hybrid DFT (HSE06) predicts that PbZn26O27 (F-43m) has a total magnetic moment per formula unit of 0.00 μB.

r²SCAN+U gives Sc₂FeYO₆ (P2₁, #4) a total spin moment of 0.00 μB/formula unit.

r²SCAN+rVV10 predicts that RbClF₂ (P4/mmm, #123) has a total spin moment of 0.00 μB/formula unit.

DFT (r2SCAN) predicts that CuBa₈S (P3̄m1, #164) has a net moment of 0.39 μB/formula unit.

HISS gives NaCrSe2 (P-3m1) (remark: another spin order may be lower) a total magnetic moment of 3.0 μB/formula unit.

DFT (r2SCAN) predicts that ScFe4P2 (P42/mnm) has a total spin moment of 9.97 μB per formula unit.

DFT (r2SCAN) predicts that CuTe (Cmcm) has a net magnetic moment of 0.00 μB per formula unit.

r²SCAN+rVV10 gives TlB₃O₅ (C2/c, #15) a magnetic moment per formula unit of 0.00 μB.

r²SCAN+U+rVV10 predicts that V₂AgBr₈ (C2/m, #12) has a net magnetic moment of 3.00 μB/formula unit.

PBEsol+SOC gives AlIrCoTi (Pmmm, #47) (remark: another spin order may be lower) a magnetic moment of 0.83 μB/formula unit.

vdW-DF-cx gives Ca₇Sb₃O₂ (Cmmm, #65) a magnetic moment per formula unit of 0.00 μB.

DFT-PBE gives HfLi₂N₂ (P3̄m1, #164) a net moment per formula unit of 0.00 μB.

r²SCAN+rVV10 gives Bi₂In (C2/m, #12) a magnetic moment per formula unit of 0.00 μB.

DFT (r2SCAN) predicts that Y₂Ge₃N₆ (Fdd2, #43) has a total magnetic moment per formula unit of 0.00 μB.

DFT (r2SCAN) gives Ru₃Ti (Pm3̄m, #221) a magnetic moment of 0.00 μB/formula unit.

HSEsol gives Bi₂Mn₂Ba (I4/mmm, #139) (remark: not the ground state) a magnetic moment of 9.43 μB/formula unit.